Computed values

Within r²SCAN, Cu5Cl7 [P-1] is found to have a calculated whole band gap of the insulating spin of 2.90 eV.